DFT results

Within r²SCAN, KAcCu2H6 (C2/c) is found to have an effective mass of electrons of 0.61 m0.

RbNa(O2)2 (P-1) was studied in r²SCAN, where its effective mass of electrons equals 5.10 m0.

Within r²SCAN+rVV10, CeZrSe4 (C2/m) is found to have an effective mass of electrons of 14.00 m0.

K2CdGeSeS3 (Cm) was studied in r²SCAN, where its effective mass of electrons equals 0.56 m0.

Within HSE12, a sheet of Hf2ZrSnS8 (C2/m) (2-layer) is found to have an effective mass of electrons of 0.36 m0.

Within r²SCAN, Gd2S3-type Sc2O3 is found to have an effective mass of electrons of 0.88 m0.

Within r²SCAN, LaVO2(IO3)4·H2O (P21) is found to have an effective mass of electrons of 26.00 m0.

Within GGA-PBEsol, AuScSe2 (P3m1) (on the lattice of AgScSe2) is found to have an effective mass of electrons of 0.15 m0.

Within r²SCAN+rVV10, NbS4 (C2/c) is found to have an effective mass of electrons of 0.76 m0.

Within r²SCAN+D3(BJ), C4H9N5 (C2/c) (ε_biax = -1.5% in the (001) plane, all other strains zero) is found to have an effective mass of electrons of 3.88 m0.

antiperovskite Ca3BiN (Pm-3m) was studied in r²SCAN, where its effective mass of electrons equals 0.28 m0.

Within r²SCAN, Fr2NbSeI5 (I4mm) is found to have an effective mass of electrons of 1.08 m0.

PdSeO3 (P21/m) was studied in r²SCAN+rVV10, where its effective mass of electrons equals 2.20 m0.

SrPb4Se2S3 (Immm) was studied in DFT-LDA (remark: doubtful), where its effective mass of electrons equals 0.20 m0.

Within r²SCAN, CsNH2SO3 (P21/c) is found to have an effective mass of electrons of 0.50 m0.

Within r²SCAN, Ba2PbSi2O6(SO4) (Pnma) is found to have an effective mass of electrons of 1.20 m0.